Computed values

crystal & space group & functional & remark & energy of formation [eV/atom] \\
\hline
orthorhombic zirconium cobalt silicide (Zr$_2$Co$_2$Si) & Cmmm, #65 & DFT-r2SCAN & - & -0.38 \\
orthorhombic BCa$_2$HN$_2$ & Pnma, #62 & DFT-r2SCAN & - & -1.21 \\
monoclinic gold copper tin telluride (AuCuSnTe$_3$) & P2$_1$/m, #11 & vdW-DF2 & doubtful: it includes the strain energy of another functional's geometry & 0.20 \\
monoclinic C$_6$H$_4$Cl$_2$CuN$_2$S & P2$_1$/m, #11 & r2SCAN+rVV10 & - & -0.10 \\
triclinic indium gallium gold oxide (In$_2$GaAuO$_6$) & P$\bar{1}$, #2 & DFT-PBEsol & - & -1.30 \\
monoclinic AsBiTe$_3$ & P2$_1$/m, #11 & DFT-PBEsol & - & -0.07 \\
orthorhombic barium zinc sulfide (Ba$_2$ZnS$_3$) & Pnma, #62 & r2SCAN+rVV10 & - & -1.98 \\
rhombohedral Cd$_2$SeTe$_3$Zn$_2$ & R3m, #160 & PET-OMAD-S (machine-learned potential) & - & -0.42 \\
cubic calcium gallium oxide (Ca$_3$GaO) & Pm$\bar{3}$m, #221 & DFT-r2SCAN & - & -1.52 \\
tetragonal zinc nickel aluminum phosphide (ZnNi$_4$AlP) & P4/mmm, #123 & SevenNet-0 (machine-learned potential) & - & -0.47 \\
Mn2Fe7 & P-31m & TM & not the ground state; doubtful & 0.22 \\
monoclinic rubidium bismuth copper chloride (RbBiCuCl$_6$) & C2, #5 & r2SCAN+rVV10 & - & -1.31 \\
La3ScIn2 & Ibam & DFT-r2SCAN & - & -0.44 \\
tetragonal sodium indium gallium sulfide (Na$_2$InGaS$_4$) & I$\bar{4}$, #82 & DFT-PBEsol & - & -0.92 \\
rhombohedral hafnium nitride (Hf$_3$N) & R$\bar{3}$c, #167 & DFT-PBEsol & - & -1.05 \\
wurtzite-stannite copper zinc silicon selenide & - & r2SCANh & - & -0.55 \\